| Formula | Space group | Theory | Result |
|---|---|---|---|
| B$_8$P$_4$Br$_6$ | P-1 | r2SCAN+rVV10 | 2p orbital population per B atom (occupied states) 2.3; 3p orbital population per P atom (occupied states) 3.0; 4p orbital population per Br atom (occupied states) 5.2; mean energy of the filled bromine 4p states measured from the valence band edge -2.09 eV |
| CuZn7 | Fm-3m | DFT-r2SCAN | 3d orbital population per Cu atom (occupied states) 9.8; DOS-weighted average of E − E$_F$ over occupied Cu 3d states -3.59 eV; 3d orbital population per Zn atom (occupied states) 10; DOS-weighted average of E − E$_F$ over occupied Zn 3d states -8.10 eV |
| ordered Rb$_{1.5}$K$_{0.5}$SeO$_3$ | P-3m1 | DFT-r2SCAN | 2p orbital population per O atom (occupied states) 5.0; mean energy of the filled oxygen 2p states measured from the valence band edge -1.94 eV |
| C16H36Cu2F12N6O4P2 | P-1 | r2SCAN+rVV10 | 2p orbital population per C atom (occupied states) 2.8; mean energy of the filled carbon 2p states measured from the valence band edge -5.90 eV; 3p orbital population per P atom (occupied states) 0.8; mean energy of the filled phosphorus 3p states measured from the valence band edge -9.08 eV; 2p orbital population per O atom (occupied states) 4.8; mean energy of the filled oxygen 2p states measured from the valence band edge -3.91 eV |
| In$_6$GaSn | P-1 | DFT-r2SCAN | 5s orbital population per In atom (occupied states) 1.2; DOS-weighted average of E − E$_F$ over occupied In 5s states -4.81 eV; 5p orbital population per In atom (occupied states) 1.7; DOS-weighted average of E − E$_F$ over occupied In 5p states -3.54 eV; 4s orbital population per Ga atom (occupied states) 1.3; DOS-weighted average of E − E$_F$ over occupied Ga 4s states -5.32 eV |
| Eu3IrO7 | Cmcm | DFT-r2SCAN | 5d orbital population per Eu atom (occupied states) 1.1; DOS-weighted average of E − E$_F$ over occupied Eu 5d states -3.64 eV; 4f orbital population per Eu atom (occupied states) 6.3; DOS-weighted average of E − E$_F$ over occupied Eu 4f states -1.14 eV; 5d orbital population per Ir atom (occupied states) 6.3; DOS-weighted average of E − E$_F$ over occupied Ir 5d states -4.64 eV |
| C$_{12}$H$_{18}$MoS$_6$ | P-1 | r2SCAN+rVV10 | 4d orbital population per Mo atom (occupied states) 5.1; mean energy of the filled molybdenum 4d states measured from the valence band edge -2.45 eV; 2p orbital population per C atom (occupied states) 3.2; 1s orbital population per H atom (occupied states) 0.6; mean energy of the filled hydrogen 1s states measured from the valence band edge -5.33 eV; 3p orbital population per S atom (occupied states) 4.1 |
| La$_2$Pd$_4$GaSn | P-3m1 | DFT-r2SCAN | 4s orbital population per Ga atom (occupied states) 1.2; DOS-weighted average of E − E$_F$ over occupied Ga 4s states -6.63 eV; 4p orbital population per Ga atom (occupied states) 2.1; DOS-weighted average of E − E$_F$ over occupied Ga 4p states -2.66 eV; 5s orbital population per Sn atom (occupied states) 1.3; DOS-weighted average of E − E$_F$ over occupied Sn 5s states -7.94 eV |
| Sr$_3$MgIn$_2$ | P4/mmm | DFT-r2SCAN | 5s orbital population per In atom (occupied states) 1.7; DOS-weighted average of E − E$_F$ over occupied In 5s states -5.15 eV; 5p orbital population per In atom (occupied states) 2.8; DOS-weighted average of E − E$_F$ over occupied In 5p states -1.18 eV |
| aluminate sodalite Ca$_4$Al$_6$WO$_{16}$ | I-43m | DFT-r2SCAN | 3p orbital population per Al atom (occupied states) 0.7; mean energy of the filled aluminum 3p states measured from the valence band edge -2.73 eV; 5d orbital population per W atom (occupied states) 3.2; mean energy of the filled tungsten 5d states measured from the valence band edge -3.94 eV; 2p orbital population per O atom (occupied states) 5.2; mean energy of the filled oxygen 2p states measured from the valence band edge -1.94 eV |
| C$_5$H$_{13}$N$_3$O$_4$S | P-1 | r2SCAN+rVV10 | 2p orbital population per N atom (occupied states) 3.8; mean energy of the filled nitrogen 2p states measured from the valence band edge -5.35 eV; 3p orbital population per S atom (occupied states) 3.8; mean energy of the filled sulfur 3p states measured from the valence band edge -3.04 eV |
| C$_{10}$H$_4$O$_2$S$_4$ | P-1 | r2SCAN+rVV10 | 3p orbital population per S atom (occupied states) 3.8; mean energy of the filled sulfur 3p states measured from the valence band edge -3.46 eV |
| C$_{18}$H$_{30}$F$_2$O$_2$P$_2$ | P-1 | r2SCAN+rVV10 | 2p orbital population per O atom (occupied states) 4.6; mean energy of the filled oxygen 2p states measured from the valence band edge -5.29 eV; 2p orbital population per F atom (occupied states) 5.2; mean energy of the filled fluorine 2p states measured from the valence band edge -6.37 eV |
| ordered Ba$_{0.25}$Sr$_{0.25}$Ca$_{0.5}$Au | R-3m | DFT-r2SCAN | 5p orbital population per Ba atom (occupied states) 6.0; DOS-weighted average of E − E$_F$ over occupied Ba 5p states -14.06 eV; 5d orbital population per Au atom (occupied states) 9.9; DOS-weighted average of E − E$_F$ over occupied Au 5d states -4.67 eV |
| TiFe6Ga | P4/mmm | DFT-r2SCAN | 4p orbital population per Ga atom (occupied states) 2.8; DOS-weighted average of E − E$_F$ over occupied Ga 4p states -4.13 eV |
| NbNi$_9$Al$_2$ | P4/mmm | DFT-r2SCAN | 4d orbital population per Nb atom (occupied states) 4.4; DOS-weighted average of E − E$_F$ over occupied Nb 4d states -3.59 eV; 3d orbital population per Ni atom (occupied states) 8.9; DOS-weighted average of E − E$_F$ over occupied Ni 3d states -2.08 eV; 3p orbital population per Al atom (occupied states) 2.4; DOS-weighted average of E − E$_F$ over occupied Al 3p states -4.30 eV |
| In$_6$Sn | R-3 | DFT-r2SCAN | 5p orbital population per Sn atom (occupied states) 2.4; DOS-weighted average of E − E$_F$ over occupied Sn 5p states -2.90 eV |
| Sr$_2$Ni$_2$Zn$_3$ | C2/m | DFT-r2SCAN | 3d orbital population per Ni atom (occupied states) 9.1; DOS-weighted average of E − E$_F$ over occupied Ni 3d states -1.52 eV; 3d orbital population per Zn atom (occupied states) 10; DOS-weighted average of E − E$_F$ over occupied Zn 3d states -7.28 eV |
| Pt$_2$AsO$_6$ | P4$_2$/mnm | DFT-r2SCAN | 2p orbital population per O atom (occupied states) 4.7; DOS-weighted average of E − E$_F$ over occupied O 2p states -5.39 eV |
| BaLa$_2$PdO$_5$ | P4/mbm | DFT-r2SCAN | 4d orbital population per Pd atom (occupied states) 8.5; mean energy of the filled palladium 4d states measured from the valence band edge -2.19 eV; 2p orbital population per O atom (occupied states) 4.9; mean energy of the filled oxygen 2p states measured from the valence band edge -2.30 eV |
| ordered Mo$_3$Ge$_{0.5}$Si$_{0.5}$ | Pm-3 | DFT-r2SCAN | 4d orbital population per Mo atom (occupied states) 5.3; DOS-weighted average of E − E$_F$ over occupied Mo 4d states -3.13 eV; 4s orbital population per Ge atom (occupied states) 1.2; DOS-weighted average of E − E$_F$ over occupied Ge 4s states -10.44 eV; 4p orbital population per Ge atom (occupied states) 2.9; DOS-weighted average of E − E$_F$ over occupied Ge 4p states -4.53 eV |
| ordered Cs$_{0.5}$K$_{0.5}$MgP | P4mm | r2SCAN+rVV10 | 5p orbital population per Cs atom (occupied states) 5.9; mean energy of the filled cesium 5p states measured from the valence band edge -9.12 eV; 3p orbital population per K atom (occupied states) 6.0; mean energy of the filled potassium 3p states measured from the valence band edge -14.71 eV; 3p orbital population per P atom (occupied states) 5.0; mean energy of the filled phosphorus 3p states measured from the valence band edge -1.30 eV |
| In$_2$Ga$_{17}$ | R-3m | DFT-r2SCAN | 4p orbital population per Ga atom (occupied states) 1.9; DOS-weighted average of E − E$_F$ over occupied Ga 4p states -4.01 eV |
| RbBeRhSe$_3$ | Cmcm | DFT-r2SCAN | 4p orbital population per Rb atom (occupied states) 6.0; mean energy of the filled rubidium 4p states measured from the valence band edge -11.17 eV; 4d orbital population per Rh atom (occupied states) 8.0; mean energy of the filled rhodium 4d states measured from the valence band edge -2.00 eV; 4p orbital population per Se atom (occupied states) 4.5; mean energy of the filled selenium 4p states measured from the valence band edge -2.66 eV |
| FrBi$_5$S$_8$ | C2/m | r2SCAN+rVV10 | 6s orbital population per Bi atom (occupied states) 2.0; mean energy of the filled bismuth 6s states measured from the valence band edge -9.93 eV; 6p orbital population per Bi atom (occupied states) 2.2; 3p orbital population per S atom (occupied states) 4.7; mean energy of the filled sulfur 3p states measured from the valence band edge -2.21 eV |
| InO(OH) | P213 | DFT-r2SCAN | 1s orbital population per H atom (occupied states) 0.3; mean energy of the filled hydrogen 1s states measured from the valence band edge -5.42 eV |
| InAlF4 | I4/mcm | DFT-r2SCAN | 5s orbital population per In atom (occupied states) 1.8; mean energy of the filled indium 5s states measured from the valence band edge -1.30 eV; 5p orbital population per In atom (occupied states) 0.5; mean energy of the filled indium 5p states measured from the valence band edge -3.88 eV; 3p orbital population per Al atom (occupied states) 0.5; mean energy of the filled aluminum 3p states measured from the valence band edge -5.92 eV |
| Sr2AuSn | P4/mmm | DFT-r2SCAN | 5d orbital population per Au atom (occupied states) 9.9; DOS-weighted average of E − E$_F$ over occupied Au 5d states -4.54 eV; 5s orbital population per Sn atom (occupied states) 1.8; DOS-weighted average of E − E$_F$ over occupied Sn 5s states -6.86 eV; 5p orbital population per Sn atom (occupied states) 3.5; DOS-weighted average of E − E$_F$ over occupied Sn 5p states -1.50 eV |
| KNa$_2$CuBr$_4$ | Cmcm | r2SCAN+rVV10 | 3p orbital population per K atom (occupied states) 6.0; mean energy of the filled potassium 3p states measured from the valence band edge -13.67 eV; 3d orbital population per Cu atom (occupied states) 9.9; mean energy of the filled copper 3d states measured from the valence band edge -0.67 eV; 4p orbital population per Br atom (occupied states) 5.7; mean energy of the filled bromine 4p states measured from the valence band edge -3.01 eV |
| Mn3Zr3S8 | R-3m | DFT-r2SCAN | 3d orbital population per Mn atom (occupied states) 5.3; DOS-weighted average of E − E$_F$ over occupied Mn 3d states -3.80 eV; 4d orbital population per Zr atom (occupied states) 2.7; 3p orbital population per S atom (occupied states) 4.8; DOS-weighted average of E − E$_F$ over occupied S 3p states -4.36 eV |
| Cs3KNa2As2 | P3m1 | r2SCAN+rVV10 | 5p orbital population per Cs atom (occupied states) 5.9; mean energy of the filled cesium 5p states measured from the valence band edge -9.57 eV; 3p orbital population per K atom (occupied states) 6.0; mean energy of the filled potassium 3p states measured from the valence band edge -15.05 eV; 4s orbital population per As atom (occupied states) 1.8; mean energy of the filled arsenic 4s states measured from the valence band edge -8.44 eV |
| Zr$_3$InN | Cmcm | DFT-r2SCAN | 2p orbital population per N atom (occupied states) 4.0; DOS-weighted average of E − E$_F$ over occupied N 2p states -4.96 eV |